formula, space group, theory, result
KVO2(SO4)·3H2O, P21, DFT (r2SCAN), mean Bader charge (K) 0.90 e; mean Bader charge (V) 2.30 e; mean Bader charge (H) 0.63 e; mean Bader charge (S) 4.08 e; mean Bader charge (O) -1.23 e
Zn₂Pt₂MgY, "P3̄m1, no. 164", DFT (r2SCAN), field gradient Vzz (Y) -3.90 ×10²¹ V/m²; field gradient's asymmetry (Y) 0.00; field gradient Vzz (Mg) 0.28 ×10²¹ V/m²; field gradient's asymmetry (Mg) 0.00; quadrupole coupling size (Mg) 1.35 MHz; highest NQR line (Mg) 0.405 MHz
MoBaOF₄, "Pbcm, no. 57", r²SCAN+U, mean field temperature 407 K; Curie Weiss temperature 405 K
α-Mg₃Sb₂, -, r²SCAN+rVV10, distance to the next valence band 0.32 eV